First-principles data

Mo3VS6Se2 (P3m1) | rVV10 | N(E) within ~0.4 eV of E_F: 0.173 states/eV per atom | spin polarization near the Fermi level: -31.43 % | maximum site-projected spin moment: 0.762 μ_B
Y2Co3Ge (P6_3/mmc) | r2SCAN meta-GGA | average Bader volume of Y: 14.8 Å3 | average Bader volume of Co: 16.1 Å3 | average Bader volume of Ge: 20.8 Å3
InAl2P3 (Cc), O_P, site 4a at 0.14 0.09 0.39 | r²SCAN with HSE06 band edges (remark: further charges may be stable) | (1-/1+) charge transition level above the VBM: 1.32 eV | (1-/1+) charge transition level below the CBM: 1.00 eV
Ba2BiO4 (P1), holes | HSE06 with spin–orbit coupling | Seebeck coefficient (1e+18 cm⁻³ doping, 900 K): -86 uV/K | Seebeck coefficient (1e+19 cm⁻³ doping, 900 K): 244 uV/K | Seebeck coefficient (1e+20 cm⁻³ doping, 900 K): 231 uV/K | Seebeck coefficient (1e+21 cm⁻³ doping, 900 K): 54 uV/K
Ti2ZrS4Se2 (P3m1) | rVV10 | bulk modulus: 39 GPa
CaLa2Ta2N6 (I4/mmm), holes | r²SCAN with spin–orbit coupling (remark: The undoped crystal's own electrons and holes change the coefficient by 10 μV/K or more up to 10¹⁸ per cm³ at 300 K, up to 10¹⁹ at 600 K and up to 10²⁰ at 900 K, and the second set's often at heavier doping and lower temperature too. Those values, of which some even have their sign reversed, hang on the gap, and on giving electrons and holes the same relaxation time. r2SCAN usually makes a gap too narrow. HSE06 gives these bands a gap of 0.78 eV) | Seebeck coefficient (1e+18 cm⁻³ doping, 300 K): 477 uV/K | Seebeck coefficient (1e+19 cm⁻³ doping, 300 K): 324 uV/K | Seebeck coefficient (1e+20 cm⁻³ doping, 300 K): 129 uV/K | Seebeck coefficient (1e+21 cm⁻³ doping, 300 K): 36 uV/K
In2Ga2S5Se (C2), -4.5% uniaxial strain along [100], other dimensions held | SCAN0 | computed band gap: 2.27 eV
YMoN3 (C2/c) | r2SCAN meta-GGA | percentage change in lattice constant a for a volume change of 1%: 0.37 | relative change in lattice constant b (%) for a volume expansion of 1%: 0.50 | percentage lattice strain Δc/c at 1% volume dilatation: 0.39
Na3MoO3F3 (R3) | r2SCAN meta-GGA (remark: signs depend on the cell's orientation) | lattice-mediated part of the Pockels coefficient r33: 1.86 pm/V | lattice-mediated part of the Pockels coefficient r13: 0.53 pm/V | lattice-mediated part of the Pockels coefficient r11: 0.51 pm/V | lattice-mediated part of the Pockels coefficient r41: 0.28 pm/V | lattice-mediated part of the Pockels coefficient r51: -0.16 pm/V | lattice-mediated part of the Pockels coefficient r22: 0.10 pm/V
magnesium silicon nitride (MgSiN2) (Pmc2_1) | r2SCAN meta-GGA | E_f: -1.30 eV per atom
ScGaN2 (R-3m) | r²SCAN-L | atomic volume: 10.4 Å³/atom
LaCu2Zn (P6_3/mmc) | r2SCAN meta-GGA | density of states at the Fermi level: 0.64 per eV per atom
barium disilicate (BaSi2O5) (Pnma), K_Ba, in the growth that favours it most | r²SCAN with HSE06 band edges (remark: further charges may be stable) | formation energy at the VBM for charge state 0: 1.58 eV | formation energy at the VBM for charge state -1: 3.40 eV
K2P3 (Fddd) | r²SCAN+rVV10 and r²SCAN | strongest infrared line wavenumber: 172 cm-1 | integrated molar absorption coefficient of the strongest IR band: 118 km/mol | summed IR intensity ΣI_IR: 507 km/mol | highest LO frequency of the IR-active modes: 517 cm-1
titanium dioxide (TiO2) (C2/m) | r²SCAN+U | bulk modulus: 150 GPa [lab value: TiO2 (phase not stated): bulk modulus = 214 GPa (adiabatic)]
Au2TiAl (Fm-3m) | DFT (PBEsol) | lowest zone-centre optic mode frequency (negative when imaginary): 81.84 cm-1
In0.0625Al0.9375Sb/In0.3125Ga0.6875Sb on InAs(001) | HSE06 with spin–orbit coupling | conduction band lineup (In0.3125Ga0.6875Sb measured from In0.0625Al0.9375Sb): -0.510 eV | valence band lineup (In0.0625Al0.9375Sb measured from In0.3125Ga0.6875Sb): -0.493 eV | computed band gap E_g of In0.0625Al0.9375Sb: 1.366 eV | computed band gap E_g of In0.3125Ga0.6875Sb: 0.362 eV
film of cubic AlP (110) on rhombohedral Bi2Te3 (0001) | r²SCAN+rVV10 | ideal work of separation (W_sep): 0.29 J/m^2 | shortest nearest-neighbor distance across the interface: 2.98 Å | interface dipole (ID): 0.58 eV
indium monosulfide (InS) (P6_3/mmc), at 600 K | r²SCAN+rVV10 | phononic part of the thermal conductivity for heat flow along the crystallographic a axis: 6.0 W/(m·K) | lattice thermal conductivity along [010]: 6.0 W/(m·K) | phonon thermal conductivity parallel to c: 0.96 W/(m·K)
MgCd4Te5 (I-4m2), interstitial Te, in the growth that favours it most | r²SCAN+rVV10 with HSE06 band edges | formation energy at the VBM for charge state +2: 1.41 eV | formation energy at the VBM for charge state +1: 1.48 eV | formation energy at the VBM for charge state 0: 1.93 eV | formation energy at the VBM for charge state -1: 4.09 eV | formation energy at the VBM for charge state -2: 6.32 eV
C6H5ClIN (P2_12_12_1) | r²SCAN+rVV10 | I 5p orbital occupancy per atom: 4.9 | occupied I 5p band centre relative to the VBM: -2.22 eV | Cl 3p orbital occupancy per atom: 5.1 | occupied Cl 3p band centre relative to the VBM: -3.77 eV
tetragonal barium peroxide | r²SCAN0 | computed smallest direct gap: 4.74 eV | crystal density: 5.73 g/cc | energy above the convex hull of competing phases: -230 meV atom⁻¹ [lab value: density = 5.43 g/cm³ (tetragonal)]
Y2Ni4GeP3 (P-4m2) | r2SCAN meta-GGA | density of states at the Fermi level: 0.45 per eV per atom
MgZrO3 (Pnma) | HSE06 hybrid DFT | hole effective mass (harmonic mean over directions): 0.880 m0
Fe3CoPd4 (C2/m) | r2SCAN meta-GGA | plasma frequency: 5.98 eV | Fermi-surface rms average of v_F: 6.69 ×10⁵ m/s | interconnect figure of merit ρλ: 11.5 ×10⁻¹⁶ Ω m² | smallest principal plasma frequency: 5.78 eV | ω_p,max: 6.26 eV | figure of merit ρλ along the optimal transport axis: 10.1 ×10⁻¹⁶ Ω m²
B2NP (I-42d), -3.6% biaxial strain in the (001) plane | B3PW91 | computed band gap: 3.34 eV
K2ReCl5F (I4mm) | r²SCAN+rVV10 shifted to the HSE06 gap | ordinary refractive index at 589 nm: 1.87 | refractive index along the c axis at 589 nm: 1.78
Rb3Ac3HfO8 (R-3m) | r2SCAN meta-GGA | EFG tensor eigenvalue V_zz for Rb: -9.20 ×10²¹ V/m² | EFG asymmetry parameter η at the Rb site: 0.22 | Rb quadrupolar coupling constant C_Q (absolute value): 29.7 MHz | highest Rb NQR frequency: 15.0 MHz | EFG tensor eigenvalue V_zz for Ac: 61.7 ×10²¹ V/m² | EFG asymmetry parameter η at the Ac site: 0.42
Ru2HfGa (P4/mmm) | r2SCAN meta-GGA | plasma frequency: 4.99 eV | Fermi-surface rms average of v_F: 5.40 ×10⁵ m/s | interconnect figure of merit ρλ: 11.3 ×10⁻¹⁶ Ω m² | smallest principal plasma frequency: 4.50 eV | ω_p,max: 5.84 eV | figure of merit ρλ along the optimal transport axis: 8.93 ×10⁻¹⁶ Ω m²
Mg2Hg2S3Se (R3m) | DFT (PBEsol) (remark: doubtful: the gap is so narrow that the bands may be inverted) | conduction-band effective mass: 0.06 m0
MoSi (Cmcm) | r2SCAN meta-GGA | N(E) within ~0.2 eV of E_F: 0.468 states/eV per atom | Fermi-surface average of v_F: 3.519 10⁵ m/s | ħω_p (directional average): 3.544 eV | orientationally averaged ρλ figure of merit: 16.97 10⁻¹⁶ Ω m²
Fe6InGa3Al2 (Cm) | SevenNet-l3i5 (machine-learned potential) (remark: doubtful: it relaxed to a cell whose proportions differ from the given one's by over 8%; without LO-TO splitting) | highest Γ-point phonon frequency: 339 cm-1